CsVO3 [Pbcm]; r2SCAN; average LO phonon energy 33 meV
Bi2O2S [Pnnm]; r2SCAN; average LO phonon energy 41 meV
Cs1 Lu1 S2 [P6_3/mmc]; r2SCAN+rVV10 and r2SCAN; average LO phonon energy 33 meV
Nd1 O19 Ta7 [P-6c2]; r2SCAN; average LO phonon energy 81 meV
gamma-TeO2; r2SCAN; average LO phonon energy 56 meV
Bi1 La3 O4 Se3 [Amm2]; r2SCAN; average LO phonon energy 28 meV
Pd1 Ru1 Sb2 Ti2 [I-42d]; r2SCAN; average LO phonon energy 33 meV
RhSbAs [P21/c]; r2SCAN; average LO phonon energy 28 meV
Al2 C1 O1 [Pna2_1]; r2SCAN; average LO phonon energy 92 meV
Mg1 S2 Zn1 [P3m1]; r2SCAN; average LO phonon energy 46 meV
Ca2ZnN2 [I4/mmm]; r2SCAN; average LO phonon energy 57 meV
Ca4 O10 Ti3 [Pbca]; r2SCAN; average LO phonon energy 79 meV
monoclinic GeP [C2/m]; r2SCAN+rVV10 and r2SCAN; average LO phonon energy 37 meV
In4 S4 Si1 [Cc]; r2SCAN+rVV10 and r2SCAN; average LO phonon energy 18 meV
As3 Ba2 Cd2 [C2/m]; r2SCAN+rVV10 and r2SCAN; average LO phonon energy 20 meV
I1 O1 Pr1 [P4/nmm]; r2SCAN+rVV10 and r2SCAN; average LO phonon energy 34 meV
cubic spinel CdIn2O4; r2SCAN; average LO phonon energy 62 meV